Calculated properties

Crystal; Space group; Functional; Result
trigonal V3MoGa2C2; No. 156; r2SCAN; "number of 3d electrons per vanadium atom in filled states 3.9; mean energy of the filled vanadium 3d states measured from the Fermi level -2.66 eV; number of 4d electrons per molybdenum atom in filled states 5.2; mean energy of the filled molybdenum 4d states measured from the Fermi level -3.60 eV; number of 4s electrons per gallium atom in filled states 1.1; mean energy of the filled gallium 4s states measured from the Fermi level -6.71 eV"
monoclinic Na2Pb2USe6; No. 12; r2SCAN+rVV10; "number of 4p electrons per selenium atom in filled states 4.5; Se 4p-band center vs. VBM (occupied states) -1.78 eV"
Sc2HfP3; C2/m; r2SCAN; "number of 3d electrons per scandium atom in filled states 1.9; mean energy of the filled scandium 3d states measured from the Fermi level -3.26 eV; number of 5d electrons per hafnium atom in filled states 3.0; number of 3p electrons per phosphorus atom in filled states 4.0; mean energy of the filled phosphorus 3p states measured from the Fermi level -3.61 eV"
SrAu2Ga; Pnma; r2SCAN; "number of 5d electrons per gold atom in filled states 9.7; mean energy of the filled gold 5d states measured from the Fermi level -4.89 eV; number of 4s electrons per gallium atom in filled states 1.5; mean energy of the filled gallium 4s states measured from the Fermi level -6.63 eV; number of 4p electrons per gallium atom in filled states 2.8; mean energy of the filled gallium 4p states measured from the Fermi level -3.05 eV"